Simulation summary

DFT-r2SCAN predicts that Ca₂Zn₂In (C2/m) has an average Bader volume of Ca of 16.2 Å3, an average Bader volume of Zn of 30.1 Å3 and an average Bader volume of In of 32.0 Å3.
DFT-r2SCAN gives B20 RhSn an average Bader volume of Rh of 17.7 Å3 and an average Bader volume of Sn of 16.5 Å3.